Calculated properties

Formula  Symmetry  Functional  Result
Mg2K2PAs  No. 99  PET-MAD-S 1.6 (machine-learned potential)  unit cell volume 155.1 Å³; number of atoms in the cell 6
hafnium zirconium hydride Hf3ZrH4  No. 65  DFT-r2SCAN  unit cell volume (16 atoms) 201.0 Å³; volume per atom 12.56 Å³
lithium technetium chloride Li2TcCl6  No. 5  DFT-r2SCAN  unit cell volume 404.6 Å³; number of atoms in the cell 18
rubidium lanthanum fluoride RbLaF4  No. 141  DFT-r2SCAN  unit cell volume (Z = 4) 434.9 Å³
AlGa3AsP3  No. 25  DFT-PBEsol  unit cell volume (8 atoms) 166.3 Å³
tungsten molybdenum chromium carbide W2MoCrC4  No. 8  DFT-PBEsol  unit cell volume (32 atoms) 313.1 Å³
yttrium cobalt nickel silicide Y2CoNi4Si3  No. 115  DFT-PBEsol  unit cell volume (10 atoms) 143.7 Å³
ZrVS2Se2  No. 164  PBE+D3(BJ)  unit cell volume (6 atoms) 120.0 Å³
Fe-Pt-Ni compound Fe2PtNi  No. 65  MACE-MPA-0 (machine-learned potential)  unit cell volume 103.3 Å³; number of atoms in the cell 8
zinc-blende GaP  F-43m  DFT-r2SCAN  unit cell volume (8 atoms) 162.3 Å³
face-centered cubic lanthanum  -  PET-OMAD-S (machine-learned potential)  unit cell volume 135.0 Å³; number of atoms in the cell 4
Ni4SnSi  P-6m2  SevenNet-l3i5 (machine-learned potential)  unit cell volume 74.21 Å³; number of formula units Z 1
hexagonal GST  -  r²SCAN+rVV10  unit cell volume (Z = 1) 272.9 Å³
strontium magnesium sulfide Sr5MgS6  No. 12  PET-MAD-S 1.6 (machine-learned potential)  unit cell volume 622.4 Å³; number of atoms in the cell 24
Mg7FeSi4O16  P-1  r²SCAN+U  unit cell volume 291.5 Å³; number of formula units Z 1
hafnium platinum nitride Hf3PtN  No. 221  DFT-PBE  unit cell volume (5 atoms) 84.05 Å³; volume per atom 16.81 Å³